First-principles data

| Compound | Symmetry | System | Theory | Remark | Lowest optical phonon at the zone centre (negative if imaginary) [cm⁻¹] |
|---|---|---|---|---|---|
| InCo2Mn | Fm-3m, cubic | - | HSEsol | doubtful | 178.0 |
| In5GaSe3S3 | P3m1 | +2.25% biaxial strain in the (0001) plane, other dimensions held | r2SCAN+D3(BJ) | - | 14.20 |